Calculated properties

According to PET-OMat-S (machine-learned potential), inverse Heusler Fe2CoGe has a unit cell volume of 186.7 Å³ and a number of atoms in the cell of 16.
At the LAK level, Cs2KIrBr6 (cesium potassium iridium bromide) (Fm-3m, #225) shows a conventional cell volume of 1415 Å³ and a number of formula units Z of 4.
At the DFT (PBEsol) level, Ta3V7Ge6 (tantalum vanadium germanide) (P-62m, #189) shows a unit cell volume of 231.6 Å³ and a number of formula units Z of 1.
At the r2SCAN meta-GGA level, NaFeIO6 (P312) shows a unit cell volume (9 atoms) of 111.0 Å³.
According to r²SCAN+rVV10, KAlTi2N4 (potassium aluminum titanium nitride) (R-3m, #166) has a cell volume V (hexagonal axes, 24 atoms) of 258.0 Å³ and a volume per atom of 10.75 Å³.
According to r²SCAN+rVV10, TlIn2GaSe4 (thallium indium gallium selenide) (I222, #23) has a unit-cell volume (Z = 2) of 426.1 Å³.
According to r2SCAN meta-GGA, InAl3AsSb3 (Cm) has a cell volume V of 463.3 Å³, a number of formula units Z of 2 and a volume per atom of 28.96 Å³.
According to r2SCAN meta-GGA, Gd2NF3 (Ibam, #72) has a unit-cell volume of 371.3 Å³, a number of atoms in the cell of 24 and a volume per atom of 15.47 Å³.